{"compound": "monoclinic CsKFe2S4", "space_group": "C2", "method": "DFT-r2SCAN", "cell volume (16 atoms) [Å³]": 445.3}
{"compound": "SrPdAsO6", "space_group": "P312", "method": "DFT-r2SCAN", "volume of the conventional unit cell (Z = 1) [Å³]": 119.0}
{"compound": "tetragonal Mg2CdO3", "space_group": "I4/mmm", "method": "PET-OMAD-S (machine-learned potential)", "cell volume V (Z = 2) [Å³]": 130.4}
{"compound": "monoclinic Hg2Ge3S7", "space_group": "P2", "method": "DFT-r2SCAN", "unit cell volume [Å³]": 316.2, "number of formula units Z": 1, "volume per atom [Å³]": 26.35}
{"compound": "trigonal Ti4VGe3", "space_group": "P-31m", "method": "DFT-r2SCAN", "unit cell volume (Z = 2) [Å³]": 248.5}
{"compound": "PdNi2Cd3", "space_group": "P4/mmm", "method": "r2SCAN+rVV10", "unit cell volume (6 atoms) [Å³]": 91.01, "volume per atom [Å³]": 15.17}
{"compound": "rhombohedral NaLi6Sc", "space_group": "R-3m", "method": "DFT-PBE", "conventional cell volume (hexagonal axes) [Å³]": 531.7, "number of atoms in the cell": 24, "volume per atom [Å³]": 22.15}
{"compound": "monoclinic AgCu2Ga3O6", "space_group": "C2/m", "method": "DFT-HSE06", "unit cell volume [Å³]": 272.2, "number of atoms in the cell": 24, "volume per atom [Å³]": 11.34}
{"compound": "trigonal ScTaC", "space_group": "P-3m1", "method": "DFT-r2SCAN", "volume of the unit cell (Z = 2) [Å³]": 92.52}
{"compound": "trigonal LiBS2", "space_group": "P3m1", "method": "DFT (LDA)", "cell volume (Z = 1) [Å³]": 57.34}
{"compound": "orthorhombic PtB", "space_group": "Pnma", "method": "TM", "conventional cell volume [Å³]": 89.67, "number of atoms in the cell": 8}
{"compound": "monoclinic HfTiS4", "space_group": "P2_1", "method": "DFT-r2SCAN", "cell volume [Å³]": 228.0, "number of atoms in the cell": 12}
{"compound": "tetragonal ZrVIr6", "space_group": "P4/mmm", "method": "DFT-PBE", "unit cell volume [Å³]": 119.3, "number of atoms in the cell": 8}
{"compound": "rhombohedral Ni3Fe6TeO15", "space_group": "R3", "method": "r2SCAN+U", "unit-cell volume (hexagonal axes) [Å³]": 1539, "number of formula units Z": 6}
{"compound": "tetragonal TaNbS5", "space_group": "I4mm", "method": "DFT-r2SCAN", "unit cell volume [Å³]": 477.3, "number of atoms in the cell": 14}
{"compound": "monoclinic Bi2Sb2SeSTe4", "space_group": "Cm", "method": "PBE+D3", "unit cell volume [Å³]": 636.3, "number of atoms in the cell": 20}